{"compound": "monoclinic hafnia", "space_group": "P2₁/c", "system": "nitrogen on the oxygen site next to lithium in an interstitial position (N_O–Liᵢ)", "method": "PBE0", "complex binding energy (energy cost of separating the pair) for (N_O–Liᵢ)••• from N_O•• + Liᵢ• [eV]": -0.48, "complex binding energy (energy cost of separating the pair) for (N_O–Liᵢ)•• from N_O• + Liᵢ• [eV]": -0.09, "complex binding energy (energy cost of separating the pair) for (N_O–Liᵢ)× from N_O′ + Liᵢ• [eV]": 0.38}
{"compound": "cubic indium(III) oxide", "system": "gallium on the indium site next to fluorine in an interstitial position (Ga_In–Fᵢ)", "method": "PBE0", "remark": "Ga_In–F_i can rearrange into a lower defect; F_i can rearrange into a lower defect", "complex binding energy (energy cost of separating the pair) for (Ga_In–Fᵢ)× from Ga_In× + Fᵢ× [eV]": 0.37, "complex binding energy (energy cost of separating the pair) for (Ga_In–Fᵢ)′ from Ga_In× + Fᵢ′ [eV]": 0.16}
{"compound": "β-silicon nitride", "system": "aluminum on the silicon site next to oxygen in an interstitial position (Al_Si–Oᵢ)", "method": "HSE06 hybrid DFT", "remark": "the host may rearrange around Al_Si–O_i(-3); the host may rearrange around O_i(-2)", "complex binding energy (energy cost of separating the pair) for n-type limit, EF = Ec [eV]": -0.62}
{"compound": "ordered Hf₀.₅Zr₀.₅O₂", "space_group": "Pc", "system": "aluminum on the zirconium site next to tantalum on the hafnium site (Al_Zr–Ta_Hf), an ordered alloy", "method": "r2SCAN meta-GGA", "remark": "some electrons of Al_Zr–Ta_Hf(-5) may be the host's own; Al_Zr–Ta_Hf(-5) may not be converged; some electrons of Ta_Hf(-4) may be the host's own", "complex binding energy (energy cost of separating the pair) for (Al_Zr–Ta_Hf)′′′′′ from Al_Zr′ + Ta_Hf′′′′ [eV]": -0.23}